r²SCAN run on orthorhombic Sb₂Sc₅Si₂ in Cmce, No. 64 finished: hull distance = 0.0 meV/atom, cohesive energy E_c = 4.82 eV per atom, Fermi-level density of states = 0.72 per eV per atom, unrenormalised electronic heat capacity coefficient = 15.30 mJ/(mol K²), crystallographic density D_x = 4.50 g/cm3, spin-orbit-corrected formation energy per atom = -0.982 eV per atom
r²SCAN run on tetragonal Ga₂Rh₃Ti in P4/mmm, No. 123 finished: hull distance = 92 meV/atom, cohesive energy E_c = 5.23 eV per atom, Fermi-level density of states = 0.45 per eV per atom, unrenormalised electronic heat capacity coefficient = 6.42 mJ/(mol K²), crystallographic density D_x = 9.85 g/cm3
r²SCAN run on hexagonal Ir₃Pt₃V₂ in P6̄m2, No. 187 finished: hull distance = 73 meV/atom, cohesive energy E_c = 6.44 eV per atom, Fermi-level density of states = 0.69 per eV per atom, unrenormalised electronic heat capacity coefficient = 13.04 mJ/(mol K²), crystallographic density D_x = 18.48 g/cm3, spin-orbit-corrected formation energy per atom = -0.459 eV per atom
r²SCAN run on hexagonal MnNbSn₄ in P6₂22, No. 180 finished: hull distance = 16 meV/atom, cohesive energy E_c = 3.84 eV per atom, Fermi-level density of states = 0.49 per eV per atom, unrenormalised electronic heat capacity coefficient = 6.90 mJ/(mol K²), crystallographic density D_x = 7.84 g/cm3, spin-orbit-corrected formation energy per atom = -0.056 eV per atom
r²SCAN+rVV10 run on monoclinic Bi₂Sc₆SnTe₃ in C2/m, No. 12 finished: hull distance = 30 meV/atom, cohesive energy E_c = 4.53 eV per atom, Fermi-level density of states = 0.39 per eV per atom, unrenormalised electronic heat capacity coefficient = 11.0 mJ/(mol K²), crystallographic density D_x = 6.37 g/cm3, spin-orbit-corrected formation energy per atom = -1.071 eV per atom
r²SCAN run on monoclinic Ag₄Cl₂F₃ in C2/c, No. 15 finished: hull distance = 44 meV/atom, cohesive energy E_c = 2.80 eV per atom, Fermi-level density of states = 0.29 per eV per atom, unrenormalised electronic heat capacity coefficient = 6.21 mJ/(mol K²), crystallographic density D_x = 5.22 g/cm3
r²SCAN run on orthorhombic MoRu₃Sc₂ in Cmmm, No. 65 finished: hull distance = 22 meV/atom, cohesive energy E_c = 5.86 eV per atom, Fermi-level density of states = 0.37 per eV per atom, unrenormalised electronic heat capacity coefficient = 5.22 mJ/(mol K²), crystallographic density D_x = 8.60 g/cm3
r²SCAN run on tetragonal CaGa₂Ir₂ in I4/mmm, No. 139 finished: hull distance = 0.0 meV/atom, cohesive energy E_c = 5.06 eV per atom, Fermi-level density of states = 0.23 per eV per atom, unrenormalised electronic heat capacity coefficient = 2.75 mJ/(mol K²), crystallographic density D_x = 10.33 g/cm3, spin-orbit-corrected formation energy per atom = -0.639 eV per atom